Simulation summary

| formula | symmetry | method | result |
|---|---|---|---|
| ZnAl2Si4P2S | #160 | r²SCAN | volume of the conventional unit cell (hexagonal axes) 608.7 Å³; number of atoms in the cell 30; volume per atom 20.29 Å³ |
| pyrochlore Mn2In2O7 | - | r2SCAN+U | cell volume V (Z = 8) 922.2 Å³ |
| GeSbAs | #62 | r²SCAN | unit-cell volume (12 atoms) 320.2 Å³ |
| PtCuAl2 | P4/mmm | PBEsol | unit cell volume 54.64 Å³; number of atoms in the cell 4 |
| La2MnC2 | #12 | r²SCAN | unit-cell volume (20 atoms) 364.4 Å³ |
| CsMnCoF5 | Imma | PBE+U | volume of the conventional unit cell (32 atoms) 566.4 Å³ |
| ZrCo2Be | #225 | r²SCAN | cell volume V (Z = 4) 202.6 Å³ |
| HfSeTe | P3m1 | LDA | conventional cell volume (Z = 3) 228.9 Å³; volume per atom 25.44 Å³ |
| LiPtGe | #194 | r2SCAN+rVV10 | unit cell volume 87.54 Å³; number of formula units Z 2; volume per atom 14.59 Å³ |
| BaSrMgMoO6 | F-43m | PBEsol | unit-cell volume 505.3 Å³; number of formula units Z 4 |
| PbZrO3 (lead zirconate) | #99 | PBEsol | unit-cell volume (5 atoms) 71.93 Å³; volume per atom 14.39 Å³ |
| delafossite CuAlO2 | R-3m | PBEsol | volume of the conventional unit cell (hexagonal axes, Z = 3) 119.1 Å³ |
| Ni2Pd2Si3Ge | #6 | PBE | volume of the unit cell (8 atoms) 112.8 Å³ |
| MgRh2Al | #123 | PET-OMAD-S (machine-learned potential) | cell volume (4 atoms) 54.83 Å³ |
| CaMgCuS3 | #174 | MACE-MPA-0 (machine-learned potential) | unit cell volume (Z = 1) 126.8 Å³; volume per atom 21.13 Å³ |
| Ta3NbC2 | P2/m | PBEsol | cell volume (12 atoms) 164.0 Å³ |
| Pb5S3Se2 | C2/m | HSE06 | unit-cell volume (20 atoms) 553.5 Å³; volume per atom 27.68 Å³ |
| MgAuGaSe3 | #8 | PET-MAD-S 1.6 (machine-learned potential) | volume of the unit cell (Z = 2) 302.4 Å³; volume per atom 25.20 Å³ |
| TlPbCrF6 | #163 | PBE+U | conventional cell volume 315.5 Å³; number of formula units Z 2 |
| Y6AgAuZn4 | #139 | LDA | unit-cell volume (Z = 2) 508.3 Å³; volume per atom 21.18 Å³ |
| YAlO3 | Pmc21 | r2SCAN+rVV10 | volume of the conventional unit cell 107.9 Å³; number of formula units Z 2 |
| Cs2ZnSiTe4 | #121 | r2SCAN+rVV10 | unit cell volume (16 atoms) 575.8 Å³ |
| Ni2Ge3O8 | #12 | HSE06 | unit cell volume 265.5 Å³; number of formula units Z 2 |
| MoPd2Ir | #63 | optB86b-vdW | volume of the conventional unit cell 236.2 Å³; number of atoms in the cell 16 |